With DFT-r2SCAN, we obtain for D022 VPd3 (I4/mmm) a largest local spin moment inside an integration sphere of 1.61 μ_B.
Calculations on VPd7 (I4/mmm) with DFT-r2SCAN yield a largest local spin moment inside an integration sphere of 1.44 μ_B.
With DFT-r2SCAN, we obtain for orthorhombic W5CrIr6 (Immm) a largest local spin moment inside an integration sphere of 2.07 μ_B.
Calculations on monoclinic K2Cu3Zn(PO4)3F (P2_1/m) with r2SCAN+U yield a largest local spin moment inside an integration sphere of 0.74 μ_B, an average spin splitting in the highest 1 eV of occupied states of 0.010 eV, a mean spin splitting ⟨ΔEs⟩ of the empty bands (lowest 1 eV) of 0.008 eV and an energy difference E_non-AM − EAM between the most stable non-altermagnetic and altermagnetic orders of 0.0 meV per magnetic atom.
Calculations on orthorhombic SrFe5P3 (Cmcm) with DFT-r2SCAN yield a largest local spin moment inside an integration sphere of 2.64 μ_B and an energy difference E_non-AM − EAM between the most stable non-altermagnetic and altermagnetic orders of -20 meV per magnetic atom.
Calculations on tetragonal FeTiTaO6 (P4_2nm) with r2SCAN+U yield a largest local spin moment inside an integration sphere of 4.02 μ_B and an energy difference E_non-AM − EAM between the most stable non-altermagnetic and altermagnetic orders of -9.0 meV per magnetic atom.
With DFT-r2SCAN, we obtain for hexagonal V2Cu3Sb4 (P6_3/mmc) a largest local spin moment inside an integration sphere of 1.38 μ_B, an average spin splitting in the highest 1 eV of occupied states of 0.029 eV, a mean spin splitting ⟨ΔEs⟩ of the empty bands (lowest 1 eV) of 0.036 eV, a maximum current spin polarization of 0.0 % and an energy difference E_non-AM − EAM between the most stable non-altermagnetic and altermagnetic orders of 3.9 meV per magnetic atom.
Calculations on monoclinic Ba4CmIr3O12 (C2/m) with DFT-r2SCAN yield a largest local spin moment inside an integration sphere of 6.10 μ_B.
Calculations on triclinic Mn(C3H6O)2(SCN)2 (P-1) with r2SCAN+rVV10 yield a largest local spin moment inside an integration sphere of 4.05 μ_B.
With DFT-r2SCAN, we obtain for monoclinic MgMn6GaGe5 (Cm) a largest local spin moment inside an integration sphere of 3.31 μ_B.
Calculations on cubic Sr3Co4Ge4 (I-43m) with DFT-r2SCAN yield a largest local spin moment inside an integration sphere of 1.34 μ_B and an energy difference E_non-AM − EAM between the most stable non-altermagnetic and altermagnetic orders of -68 meV per magnetic atom.
With r2SCAN+U, we obtain for tetragonal Pb2MnReO6 (I4mm) a largest local spin moment inside an integration sphere of 4.01 μ_B.
With DFT-r2SCAN, we obtain for Mn3Ni2Pt3 (Immm) a largest local spin moment inside an integration sphere of 4.02 μ_B.
Calculations on orthorhombic CrRu3 (Imm2) with DFT-r2SCAN yield a largest local spin moment inside an integration sphere of 2.42 μ_B.
With r2SCAN+U, we obtain for BaVF4 (Cmcm) a largest local spin moment inside an integration sphere of 2.22 μ_B.
With DFT-r2SCAN, we obtain for monoclinic Ca2Co2Ga3 (C2/m) a largest local spin moment inside an integration sphere of 1.12 μ_B.
With DFT-r2SCAN, we obtain for CaZr2IrO8 (Cmmm) a largest local spin moment inside an integration sphere of 1.04 μ_B.
Calculations on tetragonal Ca2TiPd3Sb4 (P-4m2) with DFT-r2SCAN yield a largest local spin moment inside an integration sphere of 0.53 μ_B.
With DFT-r2SCAN, we obtain for tetragonal Zr2VGa2 (P4/mbm) a largest local spin moment inside an integration sphere of 2.28 μ_B and an energy difference E_non-AM − EAM between the most stable non-altermagnetic and altermagnetic orders of -133 meV per magnetic atom.
Calculations on cubic Ni3Sb4O6F6 (I-43m) with r2SCAN+U yield a largest local spin moment inside an integration sphere of 1.73 μ_B.
With DFT-r2SCAN, we obtain for orthorhombic MnCu3Au2 (Fddd) a largest local spin moment inside an integration sphere of 4.10 μ_B.
Calculations on RaFe2Se4 (I4/m) with r2SCAN+rVV10 yield a largest local spin moment inside an integration sphere of 3.24 μ_B.
Calculations on monoclinic Ce5AmP6 (C2/m) with r2SCAN+rVV10 yield a largest local spin moment inside an integration sphere of 6.17 μ_B.
Calculations on tetragonal Mn6Sn2CN (P4/mmm) with DFT-r2SCAN yield a largest local spin moment inside an integration sphere of 3.34 μ_B, an average spin splitting in the highest 1 eV of occupied states of 0.404 eV, a mean spin splitting ⟨ΔEs⟩ of the empty bands (lowest 1 eV) of 0.15 eV, a maximum current spin polarization of 24 % and an energy difference E_non-AM − EAM between the most stable non-altermagnetic and altermagnetic orders of 24 meV per magnetic atom.